Computed values

[DFT-r2SCAN] Np₂CmO₆ (P3̄m1): formation energy E_f calculated with spin–orbit coupling (SOC) = -3.552 eV/atom, D(EF) with spin-orbit interaction = 0.77 per eV per atom